Simulation summary

Task: estimate the Boltzmann equation in the hybrid HSE06, with Ba's mass set to 87.6 result for BaSr2Y2Cu2PtO10 (Cm) (temperature: 300, mass of: Ba, mass: 87.6) (remark: without scattering by spins).
Answer: κ_L along b at room temperature (BTE, HSE06, one element's mass modified) 2.44 W/m·K and κ_lat,c (300 K, BTE, HSE06, mass substitution on one element) 2.23 W/m·K